Im-3m V(100) on I-42m Cu2ZnSiTe4(001); r2SCAN+rVV10; shortest distance across 2.62 Å; interface dipole -0.63 eV